Calculated properties

At the r²SCANh level, CuN2P (I-42d) shows a cell volume V (16 atoms) of 152.0 Å³ and a volume per atom of 9.503 Å³. At the PET-OMat-S (machine-learned potential) level, magnesium germanium nitride (MgGeN2) (Ima2) shows a volume of the unit cell (Z = 4) of 220.9 Å³. According to DFT-PBEsol, HfMgO4Zn (Cm) has a volume of the unit cell (Z = 2) of 179.6 Å³ and a volume per atom of 12.83 Å³. According to DFT-PBEsol, LaLuN2 (R-3m) has a unit cell volume (hexagonal axes) of 184.9 Å³ and a number of formula units Z of 3.